Simulation summary

TlAgCd2O4 (space group P4/mmm) was studied in r2SCAN, where its magnetic moment equals 0.00 μB per formula unit.

Within r2SCAN+U, PbNi7Ge12O32 (space group Cm) (remark: the magnetic order is undecided) is found to have a magnetic moment of 2.00 μB per formula unit.

Within PBE+U, CsRbCoF4 (space group Pnma) (remark: another spin order may be lower) is found to have a magnetic moment of 3.00 μB per formula unit.

Gd2HfRh5B2 (space group P4/mbm) was studied in PBE+U (remark: another spin order may be lower), where its magnetic moment equals 14.06 μB per formula unit.

Within r2SCAN, Ca3CrN3 (space group Cmcm) is found to have a magnetic moment of 0.00 μB per formula unit.

Within PBEsol, ZrNbNi2Ge4 (space group P4mm) is found to have a magnetic moment of 0.00 μB per formula unit.

layered perovskite distrontium iridium tetroxide was studied in r2SCAN, where its magnetic moment equals 0.99 μB per formula unit.

Within r2SCAN, Ba6NpO8 (space group Fm-3m) (remark: the magnetic order is undecided) is found to have a magnetic moment of 0.00 μB per formula unit.

Within r2SCAN, K3MnO3 (space group P21/c) is found to have a magnetic moment of 0.00 μB per formula unit.

Within r2SCAN, niobium diphosphide (NbP2) (space group C2/m) is found to have a magnetic moment of 0.00 μB per formula unit.

Within r2SCAN+rVV10, Cs2CoS2 (space group Ibam) is found to have a magnetic moment of 0.00 μB per formula unit.

MgMnTc2O6 (space group R3) was studied in r2SCAN+U (remark: the magnetic order is undecided), where its magnetic moment equals 0.00 μB per formula unit.

KSbO3-type Bi3Os3O11 was studied in r2SCAN (remark: the magnetic order is undecided), where its magnetic moment equals 0.66 μB per formula unit.

Na2CuCl4 (space group C2/m) was studied in r2SCAN+U, where its magnetic moment equals 0.00 μB per formula unit.

SrRh2 (space group Fd-3m) was studied in r2SCAN, where its magnetic moment equals 0.52 μB per formula unit.

MgNbVIr3Sb3 (space group Cm) was studied in r2SCAN, where its magnetic moment equals 0.00 μB per formula unit.